Crystal	Symmetry	Theory	Remark	Result
RuPd2NiSi2	P3m1, no. 156	PET-OMat-S (machine-learned potential)	-	cell volume 80.99 Å³; number of atoms in the cell 6; volume per atom 13.50 Å³
rock-salt MgS	Fm-3m	LAK	-	cell volume V (8 atoms) 141.0 Å³; volume per atom 17.62 Å³
Nb2VB6	R-3m, no. 166	r²SCAN	-	cell volume V (hexagonal axes, 27 atoms) 239.8 Å³
wurtzite AlP	P63mc	PBE	-	cell volume (4 atoms) 84.64 Å³
TaPtSi	P63mc, no. 186	HSE12	-	cell volume (6 atoms) 91.64 Å³
SrRu2O6	P-31m	vdW-DF-cx	-	cell volume V (Z = 1) 122.2 Å³
Cd4SeS3	P-43m, no. 215	r2SCAN+rVV10	-	volume of the unit cell (8 atoms) 206.7 Å³
SnGe3O8	P2	PBE+D3	-	volume of the unit cell 123.6 Å³; number of formula units Z 1; volume per atom 10.30 Å³
TiMo3	Immm, no. 71	HSE06	-	unit cell volume (Z = 2) 123.4 Å³
Ti2SSe3	P3m1, no. 156	GFN1-xTB (tight binding)	doubtful: it relaxed to a cell whose proportions differ from the given one's by over 8%	unit cell volume (6 atoms) 112.2 Å³
CaAlC	R-3m, no. 166	r²SCAN	-	cell volume (hexagonal axes, Z = 6) 303.1 Å³
Hg8Cd7MoTe8Se8	P1, no. 1	r2SCAN+rVV10	-	unit cell volume (Z = 1) 1003 Å³
wurtzite zinc sulfide	P63mc, no. 186	optB88-vdW	-	volume of the conventional unit cell (4 atoms) 80.24 Å³
Y10FeNiTe8	P4/m, no. 83	r²SCAN	-	conventional cell volume (Z = 1) 572.2 Å³
ditungsten nitride	P-31m, no. 162	PBEsol	-	unit cell volume 108.9 Å³; number of atoms in the cell 9
Ga6N5As	R32, no. 155	r2SCAN+rVV10	-	cell volume (hexagonal axes) 547.5 Å³; number of atoms in the cell 36